First-principles data

According to DFT (r2SCAN), hexagonal Fe3GaGe2 (space group P6/mmm, No. 191) has an electric field gradient Vzz at Fe of -2.87 ×10²¹ V/m², a ηQ(Fe) of 0.59, an electric field gradient Vzz at Ga of 22.2 ×10²¹ V/m², a ηQ(Ga) of 0.00, a size of the Ga NMR quadrupolar coupling CQ of 91.6 MHz and a highest zero-field quadrupole resonance frequency of the Ga nuclei of 45.8 MHz. At the DFT (r2SCAN) level, orthorhombic K2CdPb (space group Cmcm, No. 63) shows an electric field gradient Vzz at K of -1.00 ×10²¹ V/m², a ηQ(K) of 0.63, a size of the K NMR quadrupolar coupling CQ of 1.46 MHz, a highest zero-field quadrupole resonance frequency of the K nuclei of 0.776 MHz, an electric field gradient Vzz at Cd of -22.1 ×10²¹ V/m² and a ηQ(Cd) of 0.20. At the DFT (r2SCAN) level, triclinic Pr5Si2O8(SeO3)3F (space group P-1, No. 2) shows an electric field gradient Vzz at F of -2.70 ×10²¹ V/m² and a ηQ(F) of 0.26. At the DFT (r2SCAN) level, Sr2Au4Al3Sn (space group P-4m2) shows an electric field gradient Vzz at Sr of 2.22 ×10²¹ V/m², a ηQ(Sr) of 0.49, a size of the Sr NMR quadrupolar coupling CQ of 16.4 MHz, a highest zero-field quadrupole resonance frequency of the Sr nuclei of 2.67 MHz, an electric field gradient Vzz at Sn of -8.59 ×10²¹ V/m² and a ηQ(Sn) of 0.00. According to DFT (r2SCAN), hexagonal BaIr3Ga2 (space group P6/mmm, No. 191) has an electric field gradient Vzz at Ba of 7.22 ×10²¹ V/m², a ηQ(Ba) of 0.00, a size of the Ba NMR quadrupolar coupling CQ of 41.2 MHz, a highest zero-field quadrupole resonance frequency of the Ba nuclei of 20.6 MHz, an electric field gradient Vzz at Ga of -8.86 ×10²¹ V/m² and a ηQ(Ga) of 0.00. At the DFT (r2SCAN) level, tetragonal La2Pd4AuAs3 (space group P-4m2, No. 115) shows an electric field gradient Vzz at La of -0.39 ×10²¹ V/m², a size of the La NMR quadrupolar coupling CQ of 1.94 MHz and a highest zero-field quadrupole resonance frequency of the La nuclei of 0.407 MHz. According to r2SCAN+rVV10, triclinic C14H36Cd2Cl8N6 (space group P-1, No. 2) has an electric field gradient Vzz at Cd of 5.29 ×10²¹ V/m² and a ηQ(Cd) of 0.34. At the DFT (r2SCAN) level, anti-ThCr2Si2-type Gd2BiO2 shows an electric field gradient Vzz at Gd of 9.74 ×10²¹ V/m², a ηQ(Gd) of 0.00, a size of the Gd NMR quadrupolar coupling CQ of 299 MHz, a highest zero-field quadrupole resonance frequency of the Gd nuclei of 150 MHz, an electric field gradient Vzz at Bi of -80.4 ×10²¹ V/m² and a ηQ(Bi) of 0.00.